DFT results

We ran Boltzmann equation in the hybrid HSE06 on Al2 Ca6 O1 (C2/m) and found that its ratio of coherences' conductivity κC to total lattice thermal conductivity at room temperature (Boltzmann equation, HSE06) is 13.30 % and its mean phonon Γ/ω (HSE06, 300 K) is 4.5 %. When Ba1 Cu2 Ge1 S4 (P3121) is calculated with Boltzmann equation in the hybrid HSE06, the ratio of coherences' conductivity κC to total lattice thermal conductivity at room temperature (Boltzmann equation, HSE06) is 12.04 %, the κL,max/κL,min at room temperature (HSE06, BTE) is 1.08, the phonon thermal conductivity κph in the direction where it is lowest, from the Boltzmann equation with HSE06 at room temperature is 1.46 W/mK, the mean ratio of phonon linewidth to phonon frequency at room temperature from the Boltzmann equation with HSE06 force constants is 5.13 % and the orientation-averaged phonon thermal conductivity at room temperature calculated with the HSE06 hybrid functional is 1.55 W/mK. We ran Boltzmann equation in the hybrid HSE06 on As1 In1 Mg2 N4 (Pmn21) and found that its ratio of coherences' conductivity κC to total lattice thermal conductivity at room temperature (Boltzmann equation, HSE06) is 0.40 %, its κL,max/κL,min at room temperature (HSE06, BTE) is 1.34, its phonon thermal conductivity κph in the direction where it is lowest, from the Boltzmann equation with HSE06 at room temperature is 32.43 W/mK, its mean ratio of phonon linewidth to phonon frequency at room temperature from the Boltzmann equation with HSE06 force constants is 0.54 %, its orientationally averaged κph at room temperature from the BTE with HSE06 force constants is 39.44 W/mK and its κl,avg (HSE06, T = 300 K, grain size 20 nm) is 5.51 W/mK. When F5 Ni1 Y1 (C2/c) is calculated with Boltzmann equation in the hybrid HSE06, the ratio of coherences' conductivity κC to total lattice thermal conductivity at room temperature (Boltzmann equation, HSE06) is 12.32 % and the mean ratio of phonon linewidth to phonon frequency at room temperature from the Boltzmann equation with HSE06 force constants is 3.35 %. When As1 Pr1 Te1 (Pnma) is calculated with Boltzmann equation in the hybrid HSE06, the ratio of coherences' conductivity κC to total lattice thermal conductivity at room temperature (Boltzmann equation, HSE06) is 1.97 % and the mean ratio of phonon linewidth to phonon frequency at room temperature from the Boltzmann equation with HSE06 force constants is 0.82 %.